Calculated properties

formula  symmetry  method  ε2^inter(3 eV)  ε2^inter(5 eV)
Tb₄CoCd  F4̄3m  r2SCAN  12  4.8
Co₇Pd  P6̄m2  r2SCAN  14  5.6